Calculations on rock-salt PbPo (311) with r2SCAN+rVV10 yield a surface energy of 0.44 J m⁻². With r2SCAN with spin–orbit coupling, we obtain for Cs2SrPbF6 (space group Fm-3m) a valence-band spin splitting of 0.00 meV, a linear spin-splitting coefficient for holes of 0.00 eV Å, a CB spin splitting of 0.00 meV and a linear spin-splitting coefficient of the conduction band of 0.00 eV Å. Calculations on SnBi2 (space group C2/m) with r2SCAN+rVV10 yield a cell volume per atom of 31.9 Å³ per atom. Calculations on V3O6(AsO4) (space group P-4m2) with r2SCAN+rVV10 yield a valence-band separation Ev1 − Ev2 of 0.86 eV. With r2SCAN+rVV10, we obtain for TaNi2TeSe (space group Pnma) a D_calc of 9.08 g/cm³, a decomposition energy ΔEd (compound minus competing phases) of -7 meV per atom, a cohesive energy of 5.18 eV per atom and a D(EF) of 0.52 per eV per atom. With HSE, we obtain for MgSnSi2O6 (space group C2/c) a calculated band gap of 4.24 eV. Calculations on K2YbMgAs2 (space group P-4m2) with r2SCAN+rVV10 yield a me* (DOS) of 0.50 m_e, a Nc at 300 K of 8.9e+18 cm⁻³, an energy distance from the lowest conduction band to the next of 0.62 eV and a valence-band separation Ev1 − Ev2 of 0.00 eV. Calculations on Mn2Pd4Au3 (space group C2/m) with r²SCAN yield a bare plasma frequency ωpl of 3.75 eV, an RMS Fermi velocity of 5.71 ×10⁵ m/s, a bulk resistivity × electron mean free path of 21.9 ×10⁻¹⁶ Ω m², a minimum plasma frequency of 2.98 eV, a Drude plasma energy (maximum over directions) of 4.54 eV and a ρλ along the most favorable axis of 15.3 ×10⁻¹⁶ Ω m². Calculations on C9H8BrIOSe (space group P21) with r2SCAN+rVV10 yield an EFG Vzz (I) of 104 ×10²¹ V/m², an electric field gradient asymmetry η at the iodine nucleus of 0.03, an I quadrupolar coupling constant CQ (absolute value) of 1726 MHz, a highest NQR transition frequency for I of 518 MHz, an EFG Vzz (Br) of 72.7 ×10²¹ V/m² and an electric field gradient asymmetry η at the bromine nucleus of 0.08. Calculations on MgMnMo2O8 (space group P2) ((010) in-plane biaxial strain of +1%, no out-of-plane cell relaxation) with r²SCAN yield a mh* (harmonic average over directions) of 1.560 m_e, a largest on-site spin moment of 4.389 μB, a strain energy per atom of 2.076 meV per atom and a direction-averaged in-plane stress σip (positive for tension) of 3.310 GPa. Calculations on Mg2TaVO6 (space group P21/m) with r2SCAN+U yield a ⟨q_Bader⟩(Mg) of 1.77 e, a ⟨q_Bader⟩(Ta) of 2.99 e, a ⟨q_Bader⟩(V) of 1.97 e and a ⟨q_Bader⟩(O) of -1.42 e. With r2SCAN+rVV10, we obtain for the Rh(111)/In2O3(01−12) (corundum type) interface (remark: this method failed a lab check: a work of adhesion's change between two substrates) an ideal work of separation of 2.02 J m⁻², a min(W_sep, 2γ_metal) of 2.02 J m⁻² and a θc of 104 degrees. With r²SCAN, we obtain for CuAlGeS4 (space group I-4) (temp. 600 K) a phononic part of the thermal conductivity for heat flow along the crystallographic a axis of 4.0 W m⁻¹ K⁻¹, a κL,b of 4.0 W m⁻¹ K⁻¹ and a κL along c of 4.2 W m⁻¹ K⁻¹. Calculations on SrMg2O3 (space group Immm) (on the lattice of BaMg2O3) with SCAN0 yield a calculated band gap of 5.65 eV. Calculations on CsHO (space group Cmc21) ((001) in-plane biaxial strain of +3%, no out-of-plane cell relaxation) with MACE-MPA-0 (machine-learned potential) (remark: doubtful) yield a lowest optical-branch frequency at the BZ center (negative for an imaginary mode) of 50.26 cm-1. Calculations on Ag2CrF6 (space group P-1) with r2SCAN+U yield an on-site magnetic moment m_Ag of -0.09 μB and an on-site magnetic moment m_Cr of 1.84 μB.